1. Sr₅Al₅Si [No. 187]: r2SCAN avg. Bader charge (Sr) 1.24 e, avg. Bader charge (Al) -0.77 e, avg. Bader charge (Si) -2.36 e
2. CsHf2Cl9 [P2/c]: r2SCAN+rVV10 E above hull 0.0 meV per atom, energy of cohesion 4.43 eV/atom, calculated density 3.95 g/cm^3, formation energy with SOC -2.262 eV/atom
3. MgFeTiO₄ [No. 91]: HSE06 size of the largest magnetic moment inside any iron atomic sphere 3.35 μB
4. Sr2HfPd3Sb4 [P-4m2]: r2SCAN Sb 5p orbital occupancy per atom 3.8, mean energy of the filled antimony 5p states measured from the Fermi level -3.56 eV
5. KAu2O4 [I41/a]: r2SCAN rms displacement of K along c at 298 K 0.122 Å, u_rms of K perpendicular to c at 298 K 0.129 Å, rms displacement of Au along c at 298 K 0.067 Å, u_rms of Au perpendicular to c at 298 K 0.093 Å, rms displacement of O along c at 298 K 0.088 Å, u_rms of O perpendicular to c at 298 K 0.118 Å
6. Ca₃Ag₈In [No. 160]: r2SCAN bulk modulus 66 GPa
7. Li2Ga2TiGeO8 [P2221]: r2SCAN bulk modulus 167 GPa
8. Pu₃PtIn₃Ge₂ [No. 189]: r2SCAN ΔHf -0.70 eV/atom
9. K₂SeI₆ [No. 87]: r2SCAN+rVV10 shifted to the HSE06 gap calculated E_onset − Eg 0.13 eV, direct absorption edge (α = 10 μm⁻¹) 2.08 eV, α at 589 nm (direct transitions only) 11 per μm, theoretical maximum power conversion efficiency of a 0.5 μm thick solar cell from direct absorption 23.0 %
10. WCr4Pt [F-43m]: r2SCAN dNN(Cr–Cr) 2.35 Å, minimum chromium–platinum bond distance d_min 2.79 Å, minimum tungsten–chromium bond distance d_min 2.79 Å
11. La₁₂Co₅Ge [No. 71]: r2SCAN La-5d N(EF) per eV per La atom 0.61, La-4f N(EF) per eV per La atom 0.064, Co-3d N(EF) per eV per Co atom 0.34, Ge-4s N(EF) per eV per Ge atom 0.014, Ge-4p N(EF) per eV per Ge atom 0.27
12. RbCaRhF6 [F-43m]: PET-MAD-S 1.6 (machine-learned potential) minimum optical phonon frequency ω_min at the Γ point (imaginary modes negative) -154.8 cm^-1
13. Ta₅Nb₂Fe [No. 55]: r2SCAN magnetization 0.020 T, spin polarization of the density of states at the Fermi level -3 %
14. K2Hg3Si2S8 [C2]: r2SCAN+rVV10 ΔHf -0.80 eV/atom
15. TlAcSe2 [R-3m]: r2SCAN+rVV10 density-of-states mass of conduction electrons 2.5 m₀, effective conduction band density of states (300 K) 9.9e+19 cm^-3, energy of the next conduction band above the lowest one 0.48 eV, mh* 0.37 m₀, m*_DOS,h 0.36 m₀, effective density of states in the valence band at 300 K 5.4e+18 cm^-3
16. WRu3 [P63/mmc]: HSE06 (remark: doubtful: it includes the strain energy of another functional's geometry) ΔHf -0.08 eV/atom